Simulation summary

We ran r²SCAN on In₁₄O₁₅ (Cm, monoclinic) and found that its net magnetic moment is 0.00 μB per formula unit.

We ran r2SCAN+rVV10 on RbAl₇O₂N₆ (Cmc2₁, orthorhombic) and found that its total spin moment is 0.00 μB per formula unit.

We ran r²SCAN on Cu₇O₄(TeO₄)₂(SO₄)₂ (P-1, triclinic) and found that its total spin moment is 1.00 μB/formula unit.

When MnAl₂ (P4/mmm, tetragonal) is calculated with PBEsol+SOC (remark: other calculations of this phase find no net moment), the magnetic moment per formula unit is 1.2 μB.

We ran PBE+U on PbCrO4 (P21/c) and found that its magnetic moment is 0.00 μB/formula unit.

When CrFeP₂ (P6₃/mmc, hexagonal) is calculated with r²SCAN (remark: the magnetic order is undecided), the magnetic moment is 1.61 μB/formula unit.

We ran r²SCAN on Cu₃NiO₆ (P-3m1, trigonal) and found that its total spin moment is 1.0 μB per formula unit.

When V3Cu4 (Fmmm) is calculated with GGA-PBEsol, the total spin moment is 0.00 μB/formula unit.

We ran HSE on KSiBO₄ (C2, monoclinic) and found that its magnetic moment per formula unit is 0.00 μB.

When Co₂VO₅ (Pnnm, orthorhombic) is calculated with r2SCAN+U, the net moment per formula unit is 5.00 μB.

We ran r²SCAN on ZrZn (Pm-3m) and found that its net magnetic moment is 0.00 μB per formula unit.

When La₂Mn₃CuGe₄ (P-4m2, tetragonal) is calculated with r²SCAN, the magnetic moment is 0.00 μB per formula unit.

When Bi₂TeO₄Br₂ (I4/mmm, tetragonal) is calculated with r2SCAN+rVV10, the total magnetic moment per formula unit is 0.00 μB.

When Dy₂InTe (P6₃/mmc, hexagonal) is calculated with r²SCAN (remark: 4f moments left out), the magnetic moment is 0.00 μB/formula unit.

We ran r²SCAN on CaNiV3O10 (P-1) (remark: another spin order may be lower) and found that its net magnetic moment is 3.0 μB/formula unit.

We ran r2SCAN+rVV10 on LiSrGaN₂ (P2₁/c, monoclinic) and found that its magnetic moment is 0.00 μB per formula unit.

We ran GGA-PBE on Y₂Ni₅Cu₅ (Pmmm, orthorhombic) and found that its magnetic moment is 0.00 μB per formula unit.

When Ni₃RhSi₄ (P2₁/m, monoclinic) is calculated with r²SCAN, the total magnetic moment is 0.00 μB/formula unit.

When Li2AgAuO2 (Fmmm) is calculated with HSEsol, the net magnetic moment is 0.00 μB per formula unit.

We ran r²SCAN on Hf₂Os₃IrGe₂ (P-4m2, tetragonal) and found that its magnetic moment is 0.00 μB/formula unit.

We ran r²SCAN on Ni3PdSi4 (Pm) and found that its net magnetic moment is 0.00 μB per formula unit.

We ran r2SCAN+rVV10 on wurtzite InP (P6₃mc, hexagonal) and found that its net moment is 0.00 μB/formula unit.

We ran r2SCAN+D3 on IrSi₃ (P6₃mc, hexagonal) and found that its total spin moment is 0.00 μB/formula unit.

We ran r²SCAN on CaMgPt2 (P63/mmc) and found that its total spin moment is 0.00 μB/formula unit.

We ran r2SCAN+U on BeFe(BF4)F3 (P1) (remark: the magnetic order is undecided) and found that its magnetic moment per formula unit is 4.0 μB.

We ran r2SCAN+U+rVV10 on Li₂VI₄ (Cmmm, orthorhombic) and found that its magnetic moment per formula unit is 0.00 μB.

When G-phase Hf₆Ni₁₆Si₇ is calculated with r²SCAN, the total magnetic moment is 0.00 μB/formula unit.

When Ca₂VO₄Cl (Pbcm, orthorhombic) is calculated with r²SCAN, the magnetic moment is 0.00 μB/formula unit.

When Lu₄Sc₂IrO₁₂ (P1, triclinic) is calculated with mBEEF (remark: another spin order may be lower), the total magnetic moment is 3.00 μB per formula unit.

When Co₈Ni₃ (C2/m, monoclinic) is calculated with SOGGA, the total magnetic moment is 15.19 μB per formula unit.

When MgPb₅ (I4/m, tetragonal) is calculated with r²SCAN, the magnetic moment is 0.00 μB/formula unit.

We ran HSE on KCa(CO₃)F (P-6m2, hexagonal) and found that its magnetic moment is 0.00 μB per formula unit.